crystal & symmetry & theory & result \\
\hline
Lu4SnC2Sb & P-6m2 & AM05 & unit-cell volume (8 atoms) 158.5 Å³ \\
Sr2Sc2O5 & C2/m & r2SCAN & unit-cell volume (18 atoms) 251.8 Å³; volume per atom 13.99 Å³ \\
Eu2ScSbO6 & Fm-3m & r2SCAN & unit-cell volume (Z = 4) 523.6 Å³ \\
CoCuAl & P4mm & r2SCAN & unit-cell volume 70.62 Å³; number of formula units Z 2 \\